Calculated properties

Compound, Symmetry, System, Method, Remark, Result, observed
Cs3Sn2(SO4)2Cl3, C2/m, -, r2SCAN, -, S 3p orbital occupancy per atom 1.2; occupied S 3p band center relative to the valence band maximum -7.14 eV; Cl 3p orbital occupancy per atom 5.6; occupied Cl 3p band center relative to the valence band maximum -2.14 eV; O 2p orbital occupancy per atom 4.9; occupied O 2p band center relative to the valence band maximum -3.94 eV, -
K2RuCl4Br2, #139, -, HSE06, -, calculated band-gap energy 0.0 eV, -
K2Na2Gd4Nb2O13, C2/c, -, HSE06, -, calculated band-gap energy 5.5 eV, -
Tl3Pm2AcTe6, C2/m, -, r2SCAN+rVV10, -, average electron effective mass 0.59 m0, -
dittmarite-type KNiPO4·H2O, -, "(100) surface plane, O-terminated, with H beneath", r2SCAN+U, -, "surface relaxation Δz of the outer O atoms (relative to the slab center, outward positive) -0.16 Å", -
MnV2O5, Cmcm, at 300 K, r2SCAN+U, -, cubic force at classical thermal amplitudes (% of harmonic) 16; four-phonon percentage of the total scattering rate of heat-carrying phonons 6; percentage contribution of tunneling to thermal conductivity 5, -
InO, #139, -, PBEsol on HSE06 bands + spin-orbit coupling, -, "electron mobility (directional average, 300 K) 651.2 cm2/V·s; electron mobility in the ab plane at 300 K 447.8 cm2/V·s; c-axis electron mobility μn (300 K) 1058 cm2/V·s; isotropically averaged hole mobility (T = 300 K) 75.22 cm2/V·s; in-plane (ab) hole mobility at 300 K 7.822 cm2/V·s; c-axis μp at 300 K 210.0 cm2/V·s", -
YCuSi, #194, -, r2SCAN, -, "plasma frequency 2.85 eV; square root of the mean-square Fermi velocity 3.62 ×10⁵ m/s; product of electrical resistivity ρ and carrier mean free path λ 27.1 ×10⁻¹⁶ Ω m²; ħω_p,min 2.11 eV; largest principal plasma frequency 3.16 eV; ρλ along the most favorable axis 24.6 ×10⁻¹⁶ Ω m²", -
CdZnIn4O8, #160, -, r2SCAN, -, electron effective mass for density of states calculations 0.20 m0; NC (300 K) 2.2e+18 per cm³; ΔE to next CB 3.83 eV; hole effective mass 3.9 m0; density-of-states mass md* for holes 9.8 m0; valence band effective density of states Nv at 300 K 7.7e+20 per cm³, -
beta-Al2TiO5, Cmcm, -, HSE06+BSE, -, binding energy of the first direct exciton 1.094 eV; energy of the first bright exciton 3.959 eV; 589 nm refractive index with excitonic contributions included 2.050, "refractive index = 2.06 (at 589 nm, greatest principal value)"
Hf4ZrFe5, P4/mmm, -, PBEsol, -, DOS near EF (about ±0.2 eV) 0.500 states/eV per atom; G_VRH 82.51 GPa; Young's modulus (Voigt–Reuss–Hill average) 215.5 GPa; C11 347.4 GPa; C12 103.3 GPa; C13 105.1 GPa, -
BS, P-3m1, carriers: electrons, "a model fitted to full electron-phonon transport (PBEsol, on bands fitted to HSE06's)", not converged, "maximum n-type power factor (direction-averaged, from a model fitted to full matrix elements) 74 μW/(cm K²)", -
YV2Sn2, I4/mmm, -, SevenNet-0 (machine-learned potential), -, atomic volume 22 A^3/atom, -
AgCd2GaTe4, I-42m, electrons, r2SCAN + spin-orbit coupling, -, peak τ-scaled power factor σS²/τ at 300 K 1.1 ×10¹⁰ W/(m K² s); peak τ-scaled power factor σS²/τ at 600 K 4.5 ×10¹⁰ W/(m K² s); peak τ-scaled power factor σS²/τ at 900 K 12 ×10¹⁰ W/(m K² s), -
Co2AgCu2, #166, -, r2SCAN, doubtful: it includes the strain energy of another functional's geometry, enthalpy of formation 0.3 eV/atom, -
Cs2PbF6, #164, at 6 GPa, r2SCAN+rVV10, -, atomic volume 17 A^3/atom, -